DFT results

r²SCAN+rVV10 gives Pm-3m YMg(110) on I4/mcm Hf2Si(101) a work of interfacial separation of 2.63 J m-2, a minimum atom–atom distance between film and substrate of 2.72 Å and a ΔΦ (film relative to the substrate) of 0.19 eV.
PBEsol predicts that Cu2InScO4 (space group C2/m, monoclinic) (using the Cu2InAlO4 cell parameters) has a computed band gap of 1.43 eV.
vdW-DF-cx gives Ta2WCu (space group Fm-3m) a volume of 16.0 Å3/atom.
r²SCAN+rVV10 gives the (100) surface of BaLa2Te4 (space group Cmcm) (ending in BaLa2Te4 over BaLa2Te4) a surface energy γ of 0.72 J m-2.
HSE06 gives GeSiO4 (space group I-4, tetragonal) a computed E_g (direct) of 6.87 eV and a computed band gap with SOC of 6.80 eV.
r²SCAN + SOC gives holes in stannite-type Cu2ZnGeTe4 (remark: The undoped crystal's own electrons and holes change the coefficient by 10 μV/K or more up to 10²⁰ per cm³ at 300 K, up to 10²⁰ at 600 K and up to 10²⁰ at 900 K, and the second set's often at heavier doping and lower temperature too. Those values, of which some even have their sign reversed, hang on the overlap, and on giving electrons and holes the same relaxation time. r2SCAN can close a real gap. HSE06 gives these bands a gap of 0.22 eV) a S at carrier concentration 1e+18 cm⁻³ and T = 300 K of -5 uV/K, a S at carrier concentration 1e+19 cm⁻³ and T = 300 K of -3 uV/K, a S at carrier concentration 1e+20 cm⁻³ and T = 300 K of 19 uV/K and a S at carrier concentration 1e+21 cm⁻³ and T = 300 K of 34 uV/K.
r2SCAN predicts that Ag6Au5Ga (space group Immm, orthorhombic) has a C_abs/V of a small sphere in water (400–700 nm) of 31 μm²/μm³ and a C_abs/V of a small sphere in water (700–1350 nm) of 1.5 μm²/μm³.
r2SCAN gives TaMn2 Laves phase a net magnetic moment μ of 0.00 μB per atom.